DFT results

Compound; Symmetry; Functional; Total spin moment [μB/formula unit]
OsBrCl3; P21/c; r2SCAN+rVV10; 0.00